formula, space group, theory, remark, result
yttrium zirconium oxide (Y3ZrO), #221, r2SCAN, -, volume of the conventional unit cell (5 atoms) 116.6 Å³; volume per atom 23.33 Å³
copper nickel oxide (Cu3NiO6), #12, r2SCAN+U, -, unit-cell volume (Z = 2) 209.0 Å³; volume per atom 10.45 Å³
Y2Re2AlSb, Amm2, r2SCAN, -, cell volume V (Z = 2) 252.3 Å³
TiNi2Al, Fm-3m, PBE, -, conventional cell volume 205.4 Å³; number of atoms in the cell 16
titanium niobium tantalum carbide (TiNb2TaC4), #25, OFR2, -, unit cell volume 87.13 Å³; number of formula units Z 1
Ge2Si, C2/m, PBE, -, cell volume (12 atoms) 271.6 Å³; volume per atom 22.64 Å³
Mn-Ag-In compound Mn3Ag4In, #139, MACE-MPA-0 (machine-learned potential), not the ground state, unit cell volume (Z = 2) 280.1 Å³
Bi2Si2O7, #12, r2SCAN, -, volume of the conventional unit cell 305.3 Å³; number of formula units Z 2; volume per atom 13.88 Å³
HfWCN, P3m1, PET-OMAD-S (machine-learned potential), -, cell volume V 44.19 Å³; number of atoms in the cell 4; volume per atom 11.05 Å³
aluminum chloride, #12, PBE+D3(BJ), -, unit cell volume (16 atoms) 359.7 Å³
Al-Co compound Al3Co2, #164, EAM (force field), -, volume of the unit cell 67.44 Å³; number of formula units Z 1
Pb3Cd2S3F4, #5, r2SCAN, -, volume of the conventional unit cell (24 atoms) 510.5 Å³; volume per atom 21.27 Å³
Ba4H4ICl3, #99, r2SCAN+rVV10, -, volume of the unit cell 295.7 Å³; number of atoms in the cell 12
niobium boride (Nb2B), #140, r2SCAN, -, unit-cell volume 164.9 Å³; number of atoms in the cell 12; volume per atom 13.74 Å³
Be2Si2P3Bi, #5, sX-LDA, -, unit cell volume (16 atoms) 293.1 Å³; volume per atom 18.32 Å³
CuCdGaS3, C2221, r2SCAN, -, unit cell volume (Z = 4) 496.1 Å³